First-principles data

Formula; Symmetry; Functional; Direct absorption onset at α = 1 μm⁻¹ [eV]; Calculated optical absorption onset relative to Eg [eV]; Direct absorption onset at α = 10 μm⁻¹ [eV]; Optical absorption coefficient for vertical transitions at a wavelength of 589 nm [per μm]; Ideal solar cell efficiency for a 0.5 μm thick absorber with direct absorption only [%]
CsThBS4; P21/m; r²SCAN+rVV10 shifted to the HSE06 gap; 3.60; 0.31; 3.75; 0.00; 1.0
BaHgP2O7; P-1; r²SCAN shifted to the HSE06 gap; 4.77; 0.79; 5.51; 0.00; 0.0
Ca2SeI2; R-3m; r²SCAN+rVV10 shifted to the HSE06 gap; 4.56; 0.81; 4.61; 0.00; 0.0
AcLiOTe; #129; r²SCAN shifted to the HSE06 gap+SOC; 3.59; 0.78; 4.05; 0.00; 0.9
K6CdO4; P63mc; r²SCAN shifted to the HSE06 gap; 3.05; 0.03; 3.65; 0.00; 4.0
Ag2I4MoO14; #15; r²SCAN shifted to the HSE06 gap; 3.36; 0.16; 3.48; 0.00; 1.9
FeNa3O6Rh2; #12; r²SCAN+U shifted to the HSE06 gap; 3.01; 0.09; 3.02; 0.00; 4.4
SrCuSF; P4/nmm; r²SCAN shifted to the HSE06 gap; 2.93; 0.05; 3.89; 0.00; 5.1
F8Na2PbTc; #10; r²SCAN shifted to the HSE06 gap; 3.85; 0.02; 3.89; 0.00; 0.2
C10H22N4O8; #1; r²SCAN+rVV10 shifted to the HSE06 gap; 4.19; 0.05; 4.93; 0.00; 0.0
C23H14Br2O; #2; r²SCAN+rVV10 shifted to the HSE06 gap; 3.32; 0.03; 3.77; 0.00; 2.1
F13GaSb4; #82; r²SCAN shifted to the HSE06 gap; 5.91; 0.12; 5.97; 0.00; 0.0
InO6PuSr; #163; r²SCAN shifted to the HSE06 gap; 3.15; 0.11; 3.38; 0.00; 3.4
huntite-type YGa3(BO3)4; R32; r²SCAN shifted to the HSE06 gap; 7.11; 0.35; 7.66; 0.00; 0.0
O10Sn3Sr4; #139; r²SCAN shifted to the HSE06 gap; 4.32; 0.71; 5.80; 0.00; 0.0
CeK2O12Te3; #166; r²SCAN shifted to the HSE06 gap; 3.76; 0.31; 4.38; 0.00; 0.6
Rb2Pb3Br8; C2/m; r²SCAN+rVV10 shifted to the HSE06 gap; 4.19; 0.32; 4.65; 0.00; 0.0
C3H6N8Na2O4; #2; r²SCAN+rVV10 shifted to the HSE06 gap; 4.64; 0.28; 4.68; 0.00; 0.0
PbInIO6; P312; r²SCAN shifted to the HSE06 gap+SOC; 3.20; 0.25; 3.64; 0.00; 2.6
C8H6CdCl2N4; Cmcm; r²SCAN+rVV10 shifted to the HSE06 gap; 3.57; 0.36; 4.79; 0.00; 1.1
CaCl5RbTl2; #71; r²SCAN+rVV10 shifted to the HSE06 gap; 4.98; 0.01; 5.41; 0.00; 0.0
SiO2; P212121; r²SCAN shifted to the HSE06 gap; 9.14; 1.64; 9.56; 0.00; 0.0
AlLi5S4; #59; r²SCAN shifted to the HSE06 gap; 5.04; 0.34; 5.54; 0.00; 0.0
BaCu2F8; #97; r²SCAN shifted to the HSE06 gap; 4.15; 0.08; 4.27; 0.00; 0.0